Simulation summary

1. Zr₂Sn₃S₄Se₆ [P3m1]: r²SCAN+rVV10 volume of the conventional unit cell 372.2 Å³, number of atoms in the cell 15
2. carbon [R3̄]: PBE+D3 unit cell volume (hexagonal axes) 134.6 Å³, number of atoms in the cell 24, volume per atom 5.608 Å³